{"formula": "rock-salt ThN", "sg": "Fm-3m", "xc": "the bands' velocities (r2SCAN, with PBEsol's spin-orbit correction)", "plasma energy ħω_p (r2SCAN) [eV]": 6.72}
{"formula": "monoclinic TaNi2Te2Se", "sg": "P21/m, #11", "xc": "r2SCAN+rVV10", "EFG Vzz (Ta) [×10²¹ V/m²]": -12.9, "asymmetry parameter η of the Ta EFG tensor": 0.06, "Ta quadrupolar coupling constant CQ (absolute value) [MHz]": 988, "highest Ta NQR frequency [MHz]": 212, "EFG Vzz (Se) [×10²¹ V/m²]": -16.2, "asymmetry parameter η of the Se EFG tensor": 0.40}
{"formula": "tetragonal K5Te3", "sg": "I4/m, #87", "xc": "r2SCAN+rVV10", "one-dimensional r.m.s. amplitude of vibration of potassium atoms at 298 K [Å]": 0.161, "one-dimensional r.m.s. amplitude of vibration of tellurium atoms at 298 K [Å]": 0.141}
{"formula": "RbPbBr3", "sg": "Pnma", "xc": "DFT-r2SCAN", "relative permittivity εr (electronic contribution, averaged over directions)": 3.694, "long-wavelength index of refraction (isotropic average)": 1.922}